First-principles data

formula, space group, case, method, result
Sc6MnZn5, "Immm, No. 71", -, r2SCAN, mean Bader basin volume V_Bader of Sc 12.5 Å^3; mean Bader basin volume V_Bader of Mn 25.2 Å^3; mean Bader basin volume V_Bader of Zn 24.9 Å^3
Th0.75Zr0.25Ge2, "Cmcm, No. 63", random mixed crystal, r2SCAN, mixing enthalpy 40.9 meV per atom; regular-solution interaction parameter 0.654 eV per shared site; ρ 8.47 g/cm^3; volume in excess of the Vegard's law prediction 0.8 %
TiIrPtAl, "I-4m2, No. 119", -, r2SCAN, N_3d(EF) of Ti in states/(eV·Ti atom) 0.26; N_5d(EF) of Ir in states/(eV·Ir atom) 0.058; N_5d(EF) of Pt in states/(eV·Pt atom) 0.082; N_3p(EF) of Al in states/(eV·Al atom) 0.069
Nb3Mo4, R3m, "neutral Nb vacancy (site 3 of 3), 28-atom cell, Mo-rich", MACE-MPA-0 (machine-learned potential), defect formation energy 3.4 eV
wurtzite CdTe, P63mc, F on Te's site, r2SCAN+rVV10 with HSE06 band edges, zero-phonon line for hole capture in charge state -1 0.81 eV; relaxation energy for hole capture in charge state -1 0.40 eV; mean phonon energy of the q → q + 1 hole-capture transition with q = -1 15 meV; lower-bound Huang-Rhys factor for capture of a hole by the defect with charge -1 27.1; classical nonradiative hole-trapping barrier (defect charge -1 before capture) 0.11 eV; emission peak energy for radiative hole capture in charge state -1 0.42 eV
MgIn2Te4, "I-42m, No. 121", -, r2SCAN+rVV10, mh (∥ ab) 0.51 m_e; hole mass parallel to the c-axis 0.69 m_e
Ga2SiSe, "I-42d, No. 122", mobile electrons, r2SCAN with spin–orbit coupling, "(PF/τ)_max (300 K, abs(S) ≥ 100 μV/K) 15 ×10¹⁰ W/(m K² s); (PF/τ)_max (600 K, abs(S) ≥ 100 μV/K) 60 ×10¹⁰ W/(m K² s)"
Ba8InGa2, Imm2, -, r2SCAN, mean Bader basin volume V_Bader of Ba 38.8 Å^3; mean Bader basin volume V_Bader of In 61.8 Å^3; mean Bader basin volume V_Bader of Ga 58.1 Å^3
hafnium nitride (100) on a scandium oxysulfide (0001) substrate, -, -, r2SCAN+rVV10, smallest cross-interface atomic separation 2.06 Å; interface dipole Δ -0.733 eV
C44H26, "P-1, No. 2", -, r2SCAN+rVV10, E above hull 141 meV per atom; crystal binding energy relative to isolated atoms 5.69 eV per atom; ρ 1.43 g/cm^3
Rb2TcI6, "Fm-3m, No. 225", -, r2SCAN+rVV10 shifted to the HSE06 gap, n(0) 2.33; ε∞ 5.41; index of refraction at 589 nm 3.03; direct absorption onset at α = 1 μm⁻¹ 2.05 eV; theoretical excess of the optical onset over the energy gap 0.36 eV; direct absorption onset at α = 10 μm⁻¹ 2.29 eV
ordered Ba3AsSe0.5S0.5, "P2_1/c, No. 14", -, r2SCAN+rVV10, average net Bader charge per Ba atom 1.18 e; average net Bader charge per As atom -1.91 e; average net Bader charge per Se atom -1.48 e; average net Bader charge per S atom -1.50 e